Calculated properties

compound, space group, system, method, result, expt.
LaTbC4, #12, -, "PBEsol, fully quasi-harmonic", full-QHA αV/3 at 300 K (PBEsol) 9.9 ppm/K, -
cubic indium oxide, -, under biaxial strain of -1% in the (001) plane, GGA-PBEsol, electron band mass 0.17 m0, unstrained In2O3 (Ia-3): electron mass = 0.3 m_e (density-of-states)